crystal & symmetry & theory & result \\
\hline
monoclinic Fe7 O16 Si4 & #14 & r2SCAN+U & Fe 3d PDOS per atom integrated over occupied states 6.0; occupied Fe 3d band centre relative to the VBM -4.35 eV; Si 3p PDOS per atom integrated over occupied states 0.9; occupied Si 3p band centre relative to the VBM -6.06 eV; O 2p PDOS per atom integrated over occupied states 5.2; occupied O 2p band centre relative to the VBM -4.59 eV \\
orthorhombic Ir1 Mn2 O6 & #58 & r2SCAN+U & Mn 3d PDOS per atom integrated over occupied states 4.8; occupied Mn 3d band center relative to the Fermi level -4.76 eV; Ir 5d PDOS per atom integrated over occupied states 6.5; occupied Ir 5d band center relative to the Fermi level -3.71 eV; O 2p PDOS per atom integrated over occupied states 4.9; occupied O 2p band center relative to the Fermi level -4.26 eV \\